First-principles data

[HSE06 with spin-orbit coupling] (H3O)2TiF6 (space group P321): CB-edge spin splitting Δ_c from HSE06 = 9 meV, HSE06+SOC band gap = 7.08 eV, VBM spin splitting (HSE06) = 0.000 meV, HSE06 linear spin-splitting constant α_VBM = 0.03 eV Å, HSE06 k-linear spin-splitting coefficient at the CBM = 0.04 eV Å, difference between the minimum direct gap and the fundamental gap (HSE06+SOC) = 0.02 eV